According to HSE06 + spin-orbit coupling, electrons in Cu2BeSnTe4 [I-4] has a S (900 K, doping 1e+18 cm⁻³) of -176 μV/K, a S (900 K, doping 1e+19 cm⁻³) of -369 μV/K, a S (900 K, doping 1e+20 cm⁻³) of -209 μV/K and a S (900 K, doping 1e+21 cm⁻³) of -82 μV/K. At the HSE06 hybrid DFT level, electrons in TbMoO4Cl [C2/m] shows a S (900 K, doping 1e+18 cm⁻³) of -677 μV/K, a S (900 K, doping 1e+19 cm⁻³) of -478 μV/K, a S (900 K, doping 1e+20 cm⁻³) of -283 μV/K and a S (900 K, doping 1e+21 cm⁻³) of -111 μV/K. According to HSE06 + spin-orbit coupling, holes in WO3 [P21/c] has a S (900 K, doping 1e+18 cm⁻³) of 851 μV/K, a S (900 K, doping 1e+19 cm⁻³) of 653 μV/K, a S (900 K, doping 1e+20 cm⁻³) of 455 μV/K and a S (900 K, doping 1e+21 cm⁻³) of 260 μV/K. At the HSE06 + spin-orbit coupling level, electrons in Ge3Te2Se [P-3m1] shows a S (900 K, doping 1e+19 cm⁻³) of -221 μV/K, a S (900 K, doping 1e+20 cm⁻³) of -343 μV/K and a S (900 K, doping 1e+21 cm⁻³) of -185 μV/K. According to HSE06 + spin-orbit coupling, electrons in LiBH4 [Pnma] has a S (900 K, doping 1e+18 cm⁻³) of -831 μV/K, a S (900 K, doping 1e+19 cm⁻³) of -633 μV/K, a S (900 K, doping 1e+20 cm⁻³) of -434 μV/K and a S (900 K, doping 1e+21 cm⁻³) of -238 μV/K. According to r2SCAN + spin-orbit coupling, holes in Ba2BiScO6 [Fm-3m] has a S (900 K, doping 1e+18 cm⁻³) of 846 μV/K, a S (900 K, doping 1e+19 cm⁻³) of 648 μV/K, a S (900 K, doping 1e+20 cm⁻³) of 450 μV/K and a S (900 K, doping 1e+21 cm⁻³) of 252 μV/K. At the HSE06 + spin-orbit coupling level, holes in Cd2Sn2Sb3As [C2] shows a S (900 K, doping 1e+18 cm⁻³) of -52 μV/K, a S (900 K, doping 1e+19 cm⁻³) of 120 μV/K, a S (900 K, doping 1e+20 cm⁻³) of 180 μV/K and a S (900 K, doping 1e+21 cm⁻³) of 77 μV/K. According to r2SCAN + spin-orbit coupling, electrons in Ba4In6O13 [Iba2] (remark: The undoped crystal's own electrons and holes change the coefficient by 10 μV/K or more up to 10¹⁸ per cm³ at 900 K, and the second set's often at heavier doping and lower temperature too. Those values hang on the gap, and on giving electrons and holes the same relaxation time. r2SCAN usually makes a gap too narrow. HSE06 gives these bands a gap of 1.65 eV) has a S (900 K, doping 1e+18 cm⁻³) of -456 μV/K, a S (900 K, doping 1e+19 cm⁻³) of -284 μV/K and a S (900 K, doping 1e+20 cm⁻³) of -117 μV/K. According to HSE06 hybrid DFT, electrons in monoclinic PrNbO4 has a S (900 K, doping 1e+18 cm⁻³) of -767 μV/K, a S (900 K, doping 1e+19 cm⁻³) of -569 μV/K, a S (900 K, doping 1e+20 cm⁻³) of -373 μV/K and a S (900 K, doping 1e+21 cm⁻³) of -189 μV/K. At the HSE06 + spin-orbit coupling level, holes in K2NaTlF6 [Fm-3m] (remark: The holes are so heavy that they may hop rather than move in bands, which the calculation assumes) shows a S (900 K, doping 1e+18 cm⁻³) of 926 μV/K, a S (900 K, doping 1e+19 cm⁻³) of 727 μV/K, a S (900 K, doping 1e+20 cm⁻³) of 529 μV/K and a S (900 K, doping 1e+21 cm⁻³) of 329 μV/K. At the r2SCAN + spin-orbit coupling level, holes in inverse spinel Zn2SnO4 [Imma] shows a S (900 K, doping 1e+18 cm⁻³) of 798 μV/K, a S (900 K, doping 1e+19 cm⁻³) of 601 μV/K, a S (900 K, doping 1e+20 cm⁻³) of 402 μV/K and a S (900 K, doping 1e+21 cm⁻³) of 201 μV/K. At the r2SCAN + spin-orbit coupling level, holes in Ag2SiSe3 [P21/c] (remark: The undoped crystal's own electrons and holes change the coefficient by 10 μV/K or more up to 10¹⁸ per cm³ at 900 K, and the second set's often at heavier doping and lower temperature too. Those values hang on the gap, and on giving electrons and holes the same relaxation time. r2SCAN usually makes a gap too narrow. HSE06 gives these bands a gap of 1.68 eV) shows a S (900 K, doping 1e+18 cm⁻³) of 657 μV/K, a S (900 K, doping 1e+19 cm⁻³) of 536 μV/K, a S (900 K, doping 1e+20 cm⁻³) of 340 μV/K and a S (900 K, doping 1e+21 cm⁻³) of 147 μV/K.